- (111) Cu3Au-type Pt3Sn surface: DFT-PBEsol work function 5.22 eV
- (100) beta-platinum dioxide surface, 8.9 Å film: DFT (r2SCAN) work function 6.86 eV
- (103) Ca3Ga4 surface (Immm, orthorhombic), outermost layer Ca, subsurface Ga: DFT (r2SCAN) work function 2.90 eV
- (010) AgAl3 surface (Pmmn, orthorhombic), 6.0 Å film: DFT-PBEsol work function 4.44 eV
- (111) Sc2Cu2In surface (P4/mbm, tetragonal): DFT (r2SCAN) work function 3.56 eV
- (0001) YMgCu2 surface (P63/mmc, hexagonal), outermost layer Y, subsurface Cu: DFT (r2SCAN) work function 2.60 eV
- Mg3Ru2 (P4132), (210) surface: DFT (r2SCAN) work function 3.62 eV
- (110) MoZn7 surface (Fm-3m, cubic), outermost layer a half-occupied layer of Zn, subsurface MoZn3: DFT (r2SCAN) work function 4.27 eV
- BaPtAsO6 (P312), (0001) surface, ending in half a plane of Ba over 3 O: DFT (r2SCAN) work function 2.99 eV
- (100) MnCoZn2 surface (I4/mmm, tetragonal): DFT (r2SCAN) work function 4.20 eV
- (110) Nd2Ni2In surface (P4/mbm, tetragonal), outermost layer a half-occupied layer of Nd, subsurface 2 In: DFT (r2SCAN) work function 3.59 eV
- (010) Pd3Zn2 surface (Cmmm, orthorhombic): DFT (r2SCAN) work function 4.62 eV
- (103) TiW3 surface (Immm, orthorhombic): DFT (r2SCAN) work function 3.90 eV
- (10-12) Ba3MnN3 surface (P63/m, hexagonal): DFT (r2SCAN) work function 2.05 eV
- (10-11) Bi8Se3 surface (R-3m, rhombohedral), outermost layer Se, subsurface Bi, Bi and Bi: r²SCAN+rVV10 work function 4.41 eV
- (110) LaIrSi-type BaPtAs surface, outermost layer Ba, subsurface BaPtAs: r²SCAN+rVV10 work function 2.12 eV